{"formula": "cubic Laves phase LuAl2", "sg": "Fd-3m", "xc": "revTPSS", "volume of the unit cell (24 atoms) [Å³]": 417.5, "volume per atom [Å³]": 17.40}
{"formula": "Sn3TiS4Se4", "sg": "P3m1", "xc": "PET-MAD-S 1.6+D3(BJ) (machine-learned potential)", "volume of the unit cell [Å³]": 281.8, "number of atoms in the cell": 12}
{"formula": "V4CoNi3Si4", "sg": "Pmm2", "xc": "HISS", "volume of the unit cell [Å³]": 156.6, "number of formula units Z": 1}
{"formula": "In2O", "sg": "Pn-3m", "xc": "GGA-PBEsol", "volume of the unit cell [Å³]": 125.8, "number of atoms in the cell": 6, "volume per atom [Å³]": 20.97}
{"formula": "beta-K2CrO4", "xc": "r²SCAN+D4", "volume of the unit cell (28 atoms) [Å³]": 455.8}
{"formula": "KBaAu2Al2", "sg": "Cm", "xc": "PET-OMat-S (machine-learned potential)", "volume of the unit cell [Å³]": 322.3, "number of atoms in the cell": 12}
{"formula": "CaCoRhAs2", "sg": "I-4m2", "xc": "r²SCAN", "volume of the unit cell (Z = 2) [Å³]": 173.8}
{"formula": "zircon-type DyVO4", "xc": "rVV10", "volume of the unit cell (Z = 4) [Å³]": 328.6, "volume per atom [Å³]": 13.69}
{"formula": "TaNb2Mn3", "sg": "P4/mmm", "xc": "HSEsol", "volume of the unit cell [Å³]": 82.68, "number of formula units Z": 1}
{"formula": "Co2NiPtSi8", "sg": "I4/mmm", "xc": "GGA-PBEsol", "volume of the unit cell (24 atoms) [Å³]": 321.7}
{"formula": "Hg3CrO5", "sg": "P3", "xc": "r²SCAN", "volume of the unit cell (9 atoms) [Å³]": 155.0}
{"formula": "TiW2Ge2", "sg": "P4/mbm", "xc": "r²SCAN", "volume of the unit cell (10 atoms) [Å³]": 155.4}
{"formula": "In5Ga3Te2Se2S4", "sg": "P3m1", "xc": "r²SCAN+D3(BJ)-ATM", "volume of the unit cell [Å³]": 442.3, "number of formula units Z": 1}
{"formula": "VRuB3", "sg": "Cmcm", "xc": "r²SCAN", "volume of the unit cell (20 atoms) [Å³]": 171.8}
{"formula": "pyrite CoS2", "xc": "GGA-PBE", "volume of the unit cell [Å³]": 165.6, "number of formula units Z": 4}
{"formula": "TaGe", "sg": "F-43m", "xc": "GGA-PBEsol", "volume of the unit cell [Å³]": 192.9, "number of formula units Z": 4}
{"formula": "BaCaOS", "sg": "P63mc", "xc": "GGA-PBEsol", "volume of the unit cell (Z = 2) [Å³]": 200.7}
{"formula": "Ca2GaSb(BO3)4", "sg": "P-1", "xc": "r²SCAN", "volume of the unit cell (20 atoms) [Å³]": 211.4}
{"formula": "Zr2Ni3AuAl2", "sg": "P3m1", "xc": "r²SCAN", "volume of the unit cell [Å³]": 123.6, "number of atoms in the cell": 8}
{"formula": "RbLiCl2", "sg": "Cmcm", "xc": "r²SCAN+rVV10", "volume of the unit cell [Å³]": 388.0, "number of formula units Z": 4}
{"formula": "Sr4Zn2As2BiSb", "sg": "Cm", "xc": "r²SCAN", "volume of the unit cell (Z = 2) [Å³]": 613.0}
{"formula": "SrNi2As2", "sg": "P4/nmm", "xc": "GGA-PBEsol", "volume of the unit cell [Å³]": 167.9, "number of atoms in the cell": 10}
{"formula": "ZrGe2", "sg": "P6/mmm", "xc": "PET-OMAD-S (machine-learned potential)", "volume of the unit cell (3 atoms) [Å³]": 55.66, "volume per atom [Å³]": 18.55}
{"formula": "BaCaW2O8", "sg": "I-4", "xc": "WC", "volume of the unit cell [Å³]": 353.7, "number of atoms in the cell": 24}